Crystal; Space group; Theory; Result
KAg2RhF6; R-3; r²SCAN; "3p-projected electron count per K site in the occupied bands 6.0; barycentre of the filled part of the K 3p band referenced to the valence band edge E_v -11.95 eV; 4d-projected electron count per Ag site in the occupied bands 9.9; barycentre of the filled part of the Ag 4d band referenced to the valence band edge E_v -1.44 eV; 4d-projected electron count per Rh site in the occupied bands 7.1; barycentre of the filled part of the Rh 4d band referenced to the valence band edge E_v -1.87 eV"
RbTlSr₂I₆; R3; r2SCAN+rVV10; "4p-projected electron count per Rb site in the occupied bands 6.0; barycentre of the filled part of the Rb 4p band referenced to the valence band edge E_v -9.83 eV; 6s-projected electron count per Tl site in the occupied bands 2.0; barycentre of the filled part of the Tl 6s band referenced to the valence band edge E_v -3.62 eV; 6p-projected electron count per Tl site in the occupied bands 0.9; 5p-projected electron count per I site in the occupied bands 5.7"
ZrNiIrAl; F-43m; r²SCAN; "3p-projected electron count per Al site in the occupied bands 2.4; barycentre of the filled part of the Al 3p band referenced to the valence band edge E_v -3.65 eV"
TiPd9Te2; P4/mmm; r²SCAN; "3d-projected electron count per Ti site in the occupied bands 2.6; band center ε_3d − E_F of occupied Ti states -2.66 eV; 4d-projected electron count per Pd site in the occupied bands 9.3; band center ε_4d − E_F of occupied Pd states -2.81 eV; 5s-projected electron count per Te site in the occupied bands 1.8; band center ε_5s − E_F of occupied Te states -12.34 eV"
Ba₂PrInSe₅; Cmc2₁; r2SCAN+rVV10; "5p-projected electron count per Ba site in the occupied bands 6.0; barycentre of the filled part of the Ba 5p band referenced to the valence band edge E_v -12.16 eV; 5d-projected electron count per Pr site in the occupied bands 1.9; 5s-projected electron count per In site in the occupied bands 1.0; barycentre of the filled part of the In 5s band referenced to the valence band edge E_v -5.78 eV; 5p-projected electron count per In site in the occupied bands 1.6"
Sb₄As₃Se; Pm; r2SCAN+rVV10; "4p-projected electron count per As site in the occupied bands 3.5; band center ε_4p − E_F of occupied As states -3.89 eV; 4p-projected electron count per Se site in the occupied bands 4.3; band center ε_4p − E_F of occupied Se states -4.02 eV"
CaV₃Sb₄; Fmmm; r²SCAN; "3d-projected electron count per V site in the occupied bands 4.0; band center ε_3d − E_F of occupied V states -1.74 eV; 5s-projected electron count per Sb site in the occupied bands 1.7; band center ε_5s − E_F of occupied Sb states -9.79 eV; 5p-projected electron count per Sb site in the occupied bands 3.7; band center ε_5p − E_F of occupied Sb states -3.31 eV"
SmRu2P2; I4/mmm; r²SCAN; "5d-projected electron count per Sm site in the occupied bands 2.2; band center ε_5d − E_F of occupied Sm states -3.30 eV; 4d-projected electron count per Ru site in the occupied bands 7.4; band center ε_4d − E_F of occupied Ru states -3.26 eV; 3p-projected electron count per P site in the occupied bands 3.3; band center ε_3p − E_F of occupied P states -5.39 eV"
LaAuZn; P6₃/mmc; r²SCAN; "3d-projected electron count per Zn site in the occupied bands 9.9; band center ε_3d − E_F of occupied Zn states -7.49 eV"
La₂CuAl₇; P4̄m2; r²SCAN; "3p-projected electron count per Al site in the occupied bands 2.2; band center ε_3p − E_F of occupied Al states -3.31 eV"
Fr₂ZnF₄; I4/mmm; r²SCAN; "3d-projected electron count per Zn site in the occupied bands 10; barycentre of the filled part of the Zn 3d band referenced to the valence band edge E_v -3.14 eV; 2p-projected electron count per F site in the occupied bands 5.8; barycentre of the filled part of the F 2p band referenced to the valence band edge E_v -1.84 eV"
LiHCO3; P-1; r2SCAN+rVV10; "1s-projected electron count per H site in the occupied bands 0.4; barycentre of the filled part of the H 1s band referenced to the valence band edge E_v -8.50 eV; 2p-projected electron count per C site in the occupied bands 1.4; barycentre of the filled part of the C 2p band referenced to the valence band edge E_v -6.01 eV; 2p-projected electron count per O site in the occupied bands 4.8; barycentre of the filled part of the O 2p band referenced to the valence band edge E_v -3.39 eV"
Sr₂GaRuO₆; Fm3̄m; r²SCAN; "2p-projected electron count per O site in the occupied bands 5.1; barycentre of the filled part of the O 2p band referenced to the valence band edge E_v -3.01 eV"
C11H10AgN3O3; P2/c; r2SCAN+rVV10; "4d-projected electron count per Ag site in the occupied bands 9.8; barycentre of the filled part of the Ag 4d band referenced to the valence band edge E_v -1.95 eV; 2p-projected electron count per C site in the occupied bands 2.8; barycentre of the filled part of the C 2p band referenced to the valence band edge E_v -5.35 eV; 2p-projected electron count per O site in the occupied bands 4.5; barycentre of the filled part of the O 2p band referenced to the valence band edge E_v -3.47 eV"
Cs₄Ce₃USe₈; R3̄m; r2SCAN+rVV10; "5f-projected electron count per U site in the occupied bands 3.2; barycentre of the filled part of the U 5f band referenced to the valence band edge E_v -0.13 eV; 4p-projected electron count per Se site in the occupied bands 4.8; barycentre of the filled part of the Se 4p band referenced to the valence band edge E_v -3.11 eV"
La₈CoIrPd₂; P2/m; r²SCAN; "5d-projected electron count per La site in the occupied bands 2.2; band center ε_5d − E_F of occupied La states -1.65 eV; 4f-projected electron count per La site in the occupied bands 0.2; band center ε_4f − E_F of occupied La states -1.90 eV; 3d-projected electron count per Co site in the occupied bands 7.9; band center ε_3d − E_F of occupied Co states -1.78 eV"
Mo₂IrPd; Pmm2; r²SCAN; "4d-projected electron count per Mo site in the occupied bands 5.2; band center ε_4d − E_F of occupied Mo states -2.66 eV; 5d-projected electron count per Ir site in the occupied bands 7.8; band center ε_5d − E_F of occupied Ir states -3.43 eV; 4d-projected electron count per Pd site in the occupied bands 9.1; band center ε_4d − E_F of occupied Pd states -4.07 eV"
Ba₃Pt₂Ga₂; Immm; r²SCAN; "5p-projected electron count per Ba site in the occupied bands 6.0; band center ε_5p − E_F of occupied Ba states -13.96 eV; 5d-projected electron count per Pt site in the occupied bands 9.3; band center ε_5d − E_F of occupied Pt states -2.93 eV; 4s-projected electron count per Ga site in the occupied bands 1.4; band center ε_4s − E_F of occupied Ga states -6.18 eV"
Mg2NiIr3Sn4; P-4m2; r²SCAN; "3d-projected electron count per Ni site in the occupied bands 8.9; band center ε_3d − E_F of occupied Ni states -1.82 eV; 5d-projected electron count per Ir site in the occupied bands 8.3; band center ε_5d − E_F of occupied Ir states -2.92 eV; 5s-projected electron count per Sn site in the occupied bands 1.4; band center ε_5s − E_F of occupied Sn states -8.40 eV"
PdGa2Sn; P21/m; r²SCAN; "5s-projected electron count per Sn site in the occupied bands 1.4; band center ε_5s − E_F of occupied Sn states -6.93 eV; 5p-projected electron count per Sn site in the occupied bands 2.2; band center ε_5p − E_F of occupied Sn states -3.75 eV"
NbRhP; P-62m; r²SCAN; "4d-projected electron count per Nb site in the occupied bands 4.3; band center ε_4d − E_F of occupied Nb states -2.94 eV; 4d-projected electron count per Rh site in the occupied bands 8.2; band center ε_4d − E_F of occupied Rh states -3.47 eV; 3p-projected electron count per P site in the occupied bands 3.5; band center ε_3p − E_F of occupied P states -5.35 eV"
GdCo₂B₂; I4/mmm; r²SCAN; "5d-projected electron count per Gd site in the occupied bands 2.1; band center ε_5d − E_F of occupied Gd states -3.18 eV; 4f-projected electron count per Gd site in the occupied bands 7.1; band center ε_4f − E_F of occupied Gd states -4.90 eV; 3d-projected electron count per Co site in the occupied bands 7.8; band center ε_3d − E_F of occupied Co states -2.39 eV"
RhPd₂In₄; I4/mmm; r²SCAN; "5p-projected electron count per In site in the occupied bands 2.0; band center ε_5p − E_F of occupied In states -3.76 eV"
C₄H₁₆Fe₃N₄Se₄; C2/c; r2SCAN+rVV10; "2p-projected electron count per C site in the occupied bands 2.8; barycentre of the filled part of the C 2p band referenced to the valence band edge E_v -6.96 eV; 4p-projected electron count per Se site in the occupied bands 4.8; barycentre of the filled part of the Se 4p band referenced to the valence band edge E_v -2.82 eV"